## Am$_{2}$Pd$_{2}$Zn (Immm)
r2SCAN meta-GGA results
unscreened Drude ħω_p: 3.98 eV
smallest principal Drude plasma energy ħω_p: 3.22 eV
lowest-energy plasmon: 9.88 eV
plasmonic quality factor −ε$_{1}$/ε$_{2}$ at 633 nm: 0.21
solar absorptance of an opaque sample: 42 %
VLT (10 nm film): 31 %

## Cs$_{2}$Ce$_{2}$SnS$_{6}$ (C2/m)
r²SCAN+rVV10 results
energy above the hull (EAH): 89 meV atom⁻¹
atomisation energy per atom: 4.57 eV atom⁻¹
theoretical density: 4.00 g/cm^3
formation energy per atom including spin-orbit coupling: -1.643 eV atom⁻¹

## CaPbSn2Cl8 (P-1)
r²SCAN+rVV10 results
energy above the hull (EAH): 51 meV atom⁻¹
atomisation energy per atom: 3.52 eV atom⁻¹
theoretical density: 3.63 g/cm^3
formation energy per atom including spin-orbit coupling: -1.595 eV atom⁻¹

## La$_{3}$ZnGaSe$_{7}$ (P6$_{3}$)
r²SCAN+rVV10 results
elastic constant C$_{11}$: 95.7 GPa
elastic constant C$_{12}$: 27.6 GPa
elastic constant C$_{13}$: 43.3 GPa
elastic constant C$_{33}$: 62.0 GPa
elastic constant C$_{44}$: 28.2 GPa

## NbCu$_{2}$Al (Fm$\bar{3}$m)
SOGGA results
softest optical mode frequency at q = 0 (negative if unstable): 148.3 cm⁻¹

## marcasite FeS2 (Pnnm)
r2SCAN meta-GGA results
elastic constant C$_{44}$: 106 GPa
elastic constant C$_{55}$: 151 GPa
elastic constant C$_{66}$: 147 GPa

## Sn$_{3}$TeS$_{8}$ (R$\bar{3}$m), CB electrons
r²SCAN+SOC results
remark: The undoped crystal's own electrons and holes change the coefficient by 10 μV/K or more up to 10¹⁸ per cm³ at 600 K and up to 10¹⁹ at 900 K, and the second set's often at heavier doping and lower temperature too. Those values hang on the gap, and on giving electrons and holes the same relaxation time. r2SCAN usually makes a gap too narrow. HSE06 gives these bands a gap of 0.96 eV
thermopower at 300 K for a doping level of 1e+18 cm⁻³: -451 μV K⁻¹
thermopower at 300 K for a doping level of 1e+19 cm⁻³: -257 μV K⁻¹
thermopower at 300 K for a doping level of 1e+20 cm⁻³: -94 μV K⁻¹
thermopower at 300 K for a doping level of 1e+21 cm⁻³: -23 μV K⁻¹

## Ca$_{2}$TiSnPN$_{3}$ (Pm)
MS-PBEl results
remark: doubtful: it includes the strain energy of another functional's geometry
heat of formation: -0.7 eV atom⁻¹

## SrTe$_{3}$O$_{8}$ (P4$_{2}$/m), H$_{\mathrm{i}}$, in the growth limit that most favours this defect
r²SCAN with HSE06 band edges results
remark: further charges may be stable
defect formation energy with E$_{F}$ halfway between the VBM and CBM: 0.57 eV

## RbAg$_{3}$Cd(CN)$_{6}$ (P312)
r2SCAN meta-GGA results
remark: signs depend on the cell's orientation
r$_{22}$^el: 0.07 pm/V
r$_{41}$^el: 0.00 pm/V

## PaRu$_{2}$In (Fm$\bar{3}$m)
rVV10 results
remark: doubtful: the average over energy may be far from the value at the Fermi level itself, and can even change the other way
D(E) averaged from about 0.2 eV below to about 0.2 eV above E$_{F}$: 1.159 states/eV per atom
average band velocity magnitude at E$_{F}$: 1.231 10⁵ m/s

## amorphous La-Ti-O (cation ratio La:Ti = 57:43)
r²SCAN+rVV10 results
remark: a learned potential made the glass
Cahill-Pohl minimum thermal conductivity at 300 K: 0.87 W/m·K
κ$_{min}$ (Cahill-Pohl, high-T limit): 0.96 W/m·K
longitudinal acoustic velocity: 5.05 km s⁻¹
shear wave speed: 2.57 km s⁻¹

## Ac$_{4}$GeS$_{3}$ (I4/mmm)
r2SCAN meta-GGA results
theoretical density: 7.40 g/cm^3
energy relative to the most stable decomposition products: -5 meV atom⁻¹
atomisation energy per atom: 5.37 eV atom⁻¹
N(E$_{F}$): 0.36 per eV per atom

## CoTi2WN5 (C2/m)
r2SCAN meta-GGA results
magnetization M: 0.0 μB per atom

## BaPTe$_{3}$ (P2$_{1}$/c)
r²SCAN+rVV10 and r²SCAN results
position of the strongest infrared absorption band: 357 cm⁻¹
IR intensity of the most intense mode: 65.2 km/mol
IR intensity summed over all modes: 422 km/mol
max. polar LO freq.: 380 cm⁻¹

## V$_{6}$ReOs (P4/mmm)
r2SCAN meta-GGA results
vanadium 3d density of states at the Fermi energy per eV per vanadium atom: 0.64
rhenium 5d density of states at the Fermi energy per eV per rhenium atom: 0.26
osmium 5d density of states at the Fermi energy per eV per osmium atom: 0.23

## LiB (P6$_{3}$/mmc)
r2SCAN meta-GGA results
boron 2p density of states at the Fermi energy per eV per boron atom: 0.31

## Ge$_{6}$SSe$_{4}$Te (P1), V$_{\mathrm{Ge}}^{0}$ (site 6 of 6), 24-site supercell, all Δμ = 0 relative to the elemental phases
DFT (PBEsol) results
formation energy E$_{f}$: 0.4 eV

## Cd4BeSe5 (I-4), interstitial Se, in the growth that favours it most
r²SCAN+rVV10 with HSE06 band edges results
defect formation energy with E$_{F}$ halfway between the VBM and CBM: 1.86 eV

## La$_{3}$Ni$_{4}$Ga$_{2}$ (C2/m)
r2SCAN meta-GGA results
occupation n_5d per La atom: 2.3
lanthanum 5d band centre (filled states only, Fermi level at zero): -2.15 eV
occupation n_4f per La atom: 0.2
lanthanum 4f band centre (filled states only, Fermi level at zero): -1.61 eV
occupation n_3d per Ni atom: 8.8
nickel 3d band centre (filled states only, Fermi level at zero): -1.89 eV

## VWIr$_{6}$ (P4/mmm)
r2SCAN meta-GGA results
calculated band-gap energy: 0.0 eV

## HfTiGe2O8 (C2/m), on the lattice of HfSnGe2O8
DFT (PBEsol) results
elastic-constant Debye temperature T$_{D}$: 621.6 K

## Na$_{2}$SnO$_{3}$ (C2/m)
r²SCAN shifted to the HSE06 gap results
energy at which direct absorption first reaches 1 per micrometre: 4.56 eV
calculated absorption threshold measured from the band-gap energy: 0.17 eV
energy at which direct absorption first reaches 10 per micrometre: 5.03 eV
absorption coefficient at 589 nm from direct transitions: 0.00 per μm
photovoltaic efficiency limit of a 0.5 μm film from direct optical transitions: 0.0 %

## ordered ZnGe$_{0.5}$Si$_{0.5}$As$_{2}$ (I$\bar{4}$)
r²SCAN+rVV10 results
heat of formation: -0.2 eV atom⁻¹

## ordered Mg$_{0.25}$Cd$_{0.25}$Zn$_{0.5}$S (R3m)
r2SCAN meta-GGA results
softest optical mode frequency at q = 0 (negative if unstable): 38.17 cm⁻¹
300 K lattice thermal conductivity (LTC) transverse to the c axis: 10.52 W/m·K

## In$_{2}$Ta$_{2}$NbSe$_{6}$ (R32)
r2SCAN meta-GGA results
heat of formation: -0.8 eV atom⁻¹

## ordered In$_{0.25}$Sc$_{0.75}$N (R3m), (0001) plane strained biaxially by +1.2%
DFT (PBEsol) results
CBM effective mass: 0.30 m_0

## La2Mg4RuPd (Amm2)
r2SCAN meta-GGA results
imaginary part of the dielectric constant due to interband transitions at 0.5 eV: 73
imaginary part of the dielectric constant due to interband transitions at 0.75 eV: 40
imaginary part of the dielectric constant due to interband transitions at 1 eV: 29
imaginary part of the dielectric constant due to interband transitions at 1.25 eV: 25
imaginary part of the dielectric constant due to interband transitions at 1.5 eV: 21
imaginary part of the dielectric constant due to interband transitions at 2 eV: 18

## Y$_{2}$(CN$_{2}$)$_{3}$ (C2/m), P$_{\mathrm{N}}$, Wyckoff site 4i, x = 0.01, y = 0, z = 0.24
HSE06 hybrid DFT results
remark: further charges may be stable
(4+/2+) transition level above the valence band: 0.38 eV
(4+/2+) transition level below the conduction band: 3.19 eV
(2+/0) transition level above the valence band: 1.25 eV
(2+/0) transition level below the conduction band: 2.32 eV

## wurtzite GaN (P63mc), vacancy of Ga next to interstitial F
HSE06 hybrid DFT results
remark: v_Ga–F_i(-4) may not be converged; v_Ga–F_i can rearrange into a lower defect
(2−/4−) transition level above the valence band: 2.97 eV
(2−/4−) transition level below the conduction band: 0.22 eV

## vistepite (Mn$_{4}$SnH$_{2}$Si$_{4}$B$_{2}$O$_{18}$)
r²SCAN+U results
electron mass 13° off the ab-plane normal: 0.52 m_0
m$_{e}$* at 13° from b: 0.53 m_0
electron effective mass in a direction tilted 14 degrees from the a axis: 0.56 m_0

## Mn$_{3}$Rh (Pm$\bar{3}$m)
DFT (PBEsol) results
remark: doubtful: a missing or small moment may come from starting with too little spin, or none
heat of formation: 0.0 eV atom⁻¹